Within AM05, face-centered cubic Mo is found to have a cell volume of 61.97 Å³, a number of atoms in the cell of 4 and a volume per atom of 15.49 Å³.
cubic MnNi2Li (Fm-3m) was studied in MACE-MPA-0 (machine-learned potential), where its unit-cell volume (Z = 4) equals 189.3 Å³.
Within PBEsol, tetragonal AuCuIn4 (I422) is found to have a conventional cell volume (Z = 2) of 244.1 Å³ and a volume per atom of 20.34 Å³.
Within PBEsol, monoclinic Bi2TaPO8 (P2/c) is found to have a volume of the unit cell (Z = 2) of 343.3 Å³.
Within PET-OMAD-S (machine-learned potential), hexagonal ZrZn2 (P6_3/mmc) is found to have a volume of the unit cell of 99.35 Å³ and a number of formula units Z of 2.
Within HSE06, Cu2Pd3O8 (Imm2) is found to have a volume of the conventional unit cell of 294.9 Å³, a number of formula units Z of 2 and a volume per atom of 11.34 Å³.
cubic NaTaF6 (Fm-3m) was studied in HSE06, where its volume of the conventional unit cell (Z = 4) equals 595.4 Å³ and its volume per atom equals 18.61 Å³.
Within PBEsol+D3(BJ), rhombohedral LaAgF4 (R-3m) is found to have a unit cell volume (hexagonal axes, Z = 3) of 281.1 Å³.
trigonal Ir2Co3Ag (P3m1) was studied in OFR2, where its volume of the unit cell equals 78.04 Å³, its number of atoms in the cell equals 6 and its volume per atom equals 13.01 Å³.
hexagonal Li3In3Ge2 (P6_3/mcm) was studied in r²SCAN, where its conventional cell volume (Z = 2) equals 313.9 Å³.
Within LDA, hexagonal Sc2GeTe (P6_3/mmc) is found to have a volume of the unit cell of 173.5 Å³ and a number of atoms in the cell of 8.
orthorhombic TaNbF8 (Cmmm) was studied in rVV10 (remark: doubtful: it relaxed to a cell whose proportions differ from the given one's by over 8%), where its unit cell volume equals 268.9 Å³ and its number of atoms in the cell equals 20.
trigonal VSi2C3 (P3m1) was studied in SevenNet-l3i5 (machine-learned potential), where its unit cell volume equals 129.6 Å³ and its number of atoms in the cell equals 12.
Ga3AlP4 (P3m1) was studied in PBEsol, where its cell volume equals 161.3 Å³ and its number of formula units Z equals 1.
Within r2SCAN+rVV10, CsPbSb (R-3m) is found to have a conventional cell volume (hexagonal axes) of 761.8 Å³ and a number of atoms in the cell of 18.
tetragonal Hf5RuZn4 (P4/mmm) was studied in r²SCAN, where its unit cell volume equals 174.7 Å³ and its number of atoms in the cell equals 10.
monoclinic MnInO(AsO4) (P2_1/c) was studied in r2SCAN+U+rVV10, where its cell volume (Z = 8) equals 808.3 Å³.
Na2TlSb (Fm-3m) was studied in r2SCAN+rVV10, where its cell volume V equals 418.1 Å³ and its number of atoms in the cell equals 16.
Ni6Si2B (P-62m) was studied in r²SCAN, where its conventional cell volume equals 90.00 Å³ and its number of atoms in the cell equals 9.
ZrNbIn2 (P4/mmm) was studied in r²SCAN, where its unit cell volume (Z = 1) equals 82.44 Å³.
SnO2 (P6222) was studied in PBE, where its unit cell volume (9 atoms) equals 209.0 Å³.
tetragonal TaMoRu4Pt2 (I4/mmm) was studied in HSE06, where its unit-cell volume (16 atoms) equals 229.0 Å³.
Within PBEsol, rhombohedral HfSn3S8 (R-3m) is found to have a volume of the unit cell (hexagonal axes) of 826.6 Å³ and a number of atoms in the cell of 36.
AuGaCl4 (P-42c) was studied in r²SCAN, where its unit cell volume (Z = 2) equals 346.4 Å³.
Within r²SCAN, CaY2BeO5 (Pna21) is found to have a unit cell volume (36 atoms) of 401.4 Å³.
monoclinic MnAuO3 (P2_1/m) was studied in r²SCAN (remark: not the ground state), where its cell volume (Z = 2) equals 129.4 Å³.
SmSc2O4Cl (P4/mmm) was studied in SOGGA, where its unit cell volume equals 119.1 Å³ and its number of formula units Z equals 1.
Within PBE, InGa2AsSb2 (P3m1) is found to have a volume of the unit cell of 180.2 Å³ and a number of formula units Z of 1.
hexagonal HfZn2 (P6_3/mmc) was studied in PBEsol, where its cell volume V equals 189.1 Å³ and its number of atoms in the cell equals 12.
Au2AgZn (P4/mmm) was studied in r2SCAN+D3(BJ)-ATM, where its cell volume V equals 65.38 Å³ and its number of formula units Z equals 1.
Ag4Zn4AlGa3Te12 (P1) was studied in PBEsol, where its unit-cell volume (24 atoms) equals 701.4 Å³.
cubic CoMn (Pm-3m) was studied in HSEsol (remark: doubtful), where its volume of the unit cell (2 atoms) equals 25.57 Å³ and its volume per atom equals 12.78 Å³.